Computed values

[SOGGA] MgV₂O₂F₈, Va_F× defect (site 2 of 3) in a sheet, 26-atom cell, from the pure elements (remark: doubtful: it includes the strain energy of another functional's geometry): formation energy = 3.70 eV
[SG4] C15 Laves phase TaV₂: density of states within about 0.4 eV of the Fermi level = 1.342 states/eV per atom
[DFT-r2SCAN] Rb3Sr3IrO8 (space group R-3m): magnetisation = 0.080 T, spin polarisation at Fermi level = 100 %
[r2SCAN+rVV10] La3Y5Se8 (space group R-3m): daylight through a 10 nm film = 72 %, width of hyperbolic range = 0.00 eV, mean interband ε2 from 800 to 2500 nm = 3.8
[r2SCAN+U] Fe₂₁O₂₃ (space group P1): elastic constant (C44) = 70.5 GPa, elastic constant (C55) = 65.3 GPa, elastic constant (C66) = 63.1 GPa, elastic constant (C14) = 0.6 GPa, elastic constant (C15) = -4.5 GPa, elastic constant (C16) = 6.0 GPa
[r2SCAN+rVV10] R3̄m YOF(011̄2)/Fm3̄m LiBr(100) interface, fit 2: work of separation = 0.475 J/m², shortest distance across = 1.88 Å, interface dipole = -1.03 eV
[HSE06 + SOC] Sr₆SeS₅ (space group C2/m), p-type conduction: highest power factor over relaxation time (300 K) = 7.9 ×10¹⁰ W/(m K² s), highest power factor over relaxation time (600 K) = 25 ×10¹⁰ W/(m K² s), highest power factor over relaxation time (900 K) = 40 ×10¹⁰ W/(m K² s)
[DFT-r2SCAN] SrScPd2Al4 (space group Amm2): elastic constant (C44) = 32.7 GPa, elastic constant (C55) = 37.1 GPa, elastic constant (C66) = 75.9 GPa